{"formula": "V₄O₅F₇", "sg": "#1", "xc": "r²SCAN+U", "Néel temperature [K]": 89, "T_MF [K]": 241, "Curie–Weiss θ [K]": 151, "magnon bandwidth W [meV]": 229, "maximum magnon propagation speed [km/s]": 4.5, "smallest spin wave velocity [km/s]": 2.0}
{"formula": "FeAsO4", "sg": "Pmn21", "xc": "r²SCAN+U", "Néel temperature [K]": 136, "T_MF [K]": 226, "Curie–Weiss θ [K]": -312, "magnon bandwidth W [meV]": 26, "maximum magnon propagation speed [km/s]": 11, "smallest spin wave velocity [km/s]": 5.2}